crystal & symmetry & method & remark & total magnetic moment per formula unit [μB] \\
\hline
Ca$_3$LaIr & Cmcm & r²SCAN & - & 0.00 \\
K$_3$Ca$_2$TaO$_6$ & C2/m & r²SCAN & - & 0.00 \\
Mn$_3$Au$_4$ & I4/mmm & GGA-PBEsol & not the ground state & 11.24 \\
V$_3$F$_8$ & C2/m & r2SCAN+U & the magnetic order is undecided & 7.00 \\
ZrCoRuIn & F$\bar{4}$3m & r²SCAN & - & 0.00 \\
Rb$_3$PaPu$_2$Te$_6$ & C2/m & r2SCAN+rVV10 & - & 12.0 \\
FeCoB & Fmmm & GGA-PBEsol & - & 2.73 \\
ZnNiP2O7 & P21/c & r2SCAN+U & - & 0.00 \\
CAsOF$_7$ & P1 & r2SCAN+rVV10 & - & 0.00 \\
SrSnN$_2$ & R$\bar{3}$m & r²SCAN & - & 0.00 \\
K$_3$Mn$_5$Al$_2$Ge$_2$O$_{18}$ & C2/m & r2SCAN+rVV10 & the magnetic order is undecided & 4.00 \\
Ru$_2$Te$_2$SeS & P2$_1$ & optB86b-vdW & - & 0.00 \\